First-principles data

Task: estimate the HSE06 result for HfZr3V4C6N2 (space group Pm).
Answer: volume of the unit cell 167.6 Å³, number of formula units Z 1 and volume per atom 10.48 Å³